{"formula": "InSc₂AlSb₄", "sg": "#160", "xc": "PBEsol", "unit cell volume (hexagonal axes) [Å³]": 796.7, "number of formula units Z": 3}
{"formula": "Mg4SnGe", "sg": "R-3m", "xc": "r2SCAN", "unit-cell volume (hexagonal axes) [Å³]": 425.2, "number of atoms in the cell": 18, "volume per atom [Å³]": 23.62}
{"formula": "Cs₂ThO₃", "sg": "#193", "xc": "r2SCAN", "conventional cell volume [Å³]": 281.9, "number of formula units Z": 2}
{"formula": "MgCo", "sg": "P4/nmm", "xc": "r2SCAN", "unit cell volume (Z = 2) [Å³]": 61.80, "volume per atom [Å³]": 15.45}
{"formula": "W₂CoIrSi₂", "sg": "#166", "xc": "r2SCAN", "unit cell volume (hexagonal axes) [Å³]": 285.4, "number of atoms in the cell": 18, "volume per atom [Å³]": 15.85}
{"formula": "LiNi₂FeO₄", "sg": "#74", "xc": "r2SCAN+U", "volume of the unit cell (Z = 4) [Å³]": 287.0}
{"formula": "gray tin (Sn)", "xc": "GFN1-xTB (tight binding)", "volume of the unit cell [Å³]": 275.4, "number of atoms in the cell": 8}
{"formula": "B1 NaH", "xc": "r2SCAN", "volume of the unit cell [Å³]": 109.4, "number of atoms in the cell": 8}
{"formula": "ordered Mg₀.₂₅Cd₀.₇₅Se₀.₂₅Te₀.₇₅", "sg": "#156", "xc": "HSEsol", "cell volume [Å³]": 257.4, "number of atoms in the cell": 8, "volume per atom [Å³]": 32.18}
{"formula": "cubic Cs₂AgBiBr₆", "xc": "PBE", "volume of the unit cell [Å³]": 1514, "number of formula units Z": 4, "volume per atom [Å³]": 37.86}
{"formula": "TiCd", "sg": "#129", "xc": "PET-OMat-S (machine-learned potential)", "cell volume [Å³]": 77.39, "number of formula units Z": 2}
{"formula": "Ga₅N₂PAs₂", "sg": "#160", "xc": "HSE06", "volume of the unit cell (hexagonal axes, Z = 3) [Å³]": 524.8}
{"formula": "HfTi₂S₆", "sg": "#148", "xc": "r2SCAN+D3(BJ)", "unit-cell volume (hexagonal axes, 27 atoms) [Å³]": 544.5}
{"formula": "HgNi3SbO8", "sg": "R-3m", "xc": "HSEsol", "conventional cell volume (hexagonal axes, 39 atoms) [Å³]": 539.8, "volume per atom [Å³]": 13.84}
{"formula": "Sr₂CaTe₃", "sg": "#71", "xc": "r2SCAN+rVV10", "cell volume (12 atoms) [Å³]": 424.2, "volume per atom [Å³]": 35.35}
{"formula": "NbNiGe", "sg": "#62", "xc": "MACE-MPA-0 (machine-learned potential)", "volume of the unit cell (Z = 4) [Å³]": 174.2, "volume per atom [Å³]": 14.52}
{"formula": "Zn₂TiMoN₄", "sg": "#139", "xc": "r2SCAN", "cell volume [Å³]": 156.2, "number of atoms in the cell": 16}
{"formula": "K2NiF4-type Sr₂MoO₄", "xc": "PBEsol", "cell volume V (Z = 2) [Å³]": 192.4}
{"formula": "CsCo(SeO4)2", "sg": "P-1", "xc": "r2SCAN+U", "volume of the unit cell (Z = 1) [Å³]": 197.0}
{"formula": "ZrPdSi", "sg": "P-62m", "xc": "PBEsol", "unit cell volume (9 atoms) [Å³]": 145.1}
{"formula": "Fe7Co5Ni2", "sg": "Cmmm", "xc": "MEAM (force field)", "unit cell volume [Å³]": 326.0, "number of atoms in the cell": 28, "volume per atom [Å³]": 11.64}
{"formula": "CsPaAs₂", "sg": "#166", "xc": "r2SCAN+rVV10", "conventional cell volume (hexagonal axes) [Å³]": 393.4, "number of formula units Z": 3}
{"formula": "Sr₄Zn₂SbAsBi₂", "sg": "#8", "xc": "PBEsol", "unit cell volume [Å³]": 623.5, "number of formula units Z": 2, "volume per atom [Å³]": 31.17}
{"formula": "CsLuScThTe₂", "sg": "#99", "xc": "r2SCAN", "volume of the conventional unit cell (6 atoms) [Å³]": 189.2}